Calculated properties

* Na4Cr3VSe8 in R-3m, #166: r2SCAN meta-GGA per-atom electron population of the occupied Cr(3d) states 4.7, Cr 3d-band center vs. VBM (occupied states) -2.15 eV, per-atom electron population of the occupied V(3d) states 3.6, V 3d-band center vs. VBM (occupied states) -1.54 eV, per-atom electron population of the occupied Se(4p) states 4.9, Se 4p-band center vs. VBM (occupied states) -2.66 eV
* Ca2IrSb2 in C2/m, #12: r2SCAN+rVV10 bare plasma frequency ωpl 2.94 eV, r.m.s. Fermi speed 4.16 ×10⁵ m/s, product of electrical resistivity ρ and carrier mean free path λ 26.2 ×10⁻¹⁶ Ω m², lowest Drude plasma frequency 1.93 eV, highest plasma frequency ωp in any direction 3.61 eV, ρλ product along the best axis 19.6 ×10⁻¹⁶ Ω m²
* CuHg2GaTe2S2 in C2, #5: DFT-LDA highest phonon frequency at q = 0 for the cell used in the calculation 320.4 1/cm
* monoclinic zirconium(IV) oxide, complex formed by a zirconium monovacancy and interstitial hydrogen (V_{Zr}–H_{i}): r2SCAN meta-GGA (remark: the host may rearrange around v_Zr–H_i(-5); v_Zr–H_i(-5) may not be converged; at or just beyond a band edge in HSE06) (3−/5−) charge transition level above the VBM 4.45 eV
* TiCoIr2 in P4/mmm, #123: r2SCAN meta-GGA per-atom electron population of the occupied Ti(3d) states 2.9, band center ε_3d − EF of occupied Ti states -2.70 eV, per-atom electron population of the occupied Co(3d) states 7.7, band center ε_3d − EF of occupied Co states -2.16 eV, per-atom electron population of the occupied Ir(5d) states 8.0, band center ε_5d − EF of occupied Ir states -3.25 eV
* Zr3Mo in P4/mmm, #123: r2SCAN meta-GGA λ at the reflectance dip 470 nm, R_min at the reflectivity dip 49 %
* Sr5Ru2O9 in I4/mmm: r2SCAN meta-GGA shear modulus of elasticity 75 GPa, E 191 GPa
* YCo4Si6 in I-42m, #121: r2SCAN meta-GGA worst-axis ρ0λ 52.9 ×10⁻¹⁶ Ω m²
* In2GaP2As in P-3m1, #164: mBEEF density of states N(E) averaged over approximately EF ± 0.4 eV 0.421 states/eV per atom
* La5P4S in Immm: r2SCAN meta-GGA temperature coefficient of resistance (TCR) at 300 K 0.38 % per K, electrical resistivity at 77 K 3.3 μΩ·cm, resistivity of a 8 nm nanowire along the most favorable of the three axes at 300 K 53 μΩ·cm, current-weighted average electron MFP ⟨ℓ⟩ at 300 K 14 nm, τ_Drude (300 K) 21 fs, κel at 300 K from the Wiedemann–Franz relation 28 W/(m·K)
* C10H12N6O2 in P2_1/c, #14: r2SCAN+rVV10 ratio of bulk modulus to shear modulus 2.93, longitudinal wave speed cL 3.95 km/s, transverse wave speed cT 1.91 km/s, average sound velocity 2.15 km/s, Debye temperature 309 K, theoretical minimum κL 1.0 W/(m·K)
* LaYSbAs in R3m: HSE06 hybrid DFT ΔHf -1.61 eV atom⁻¹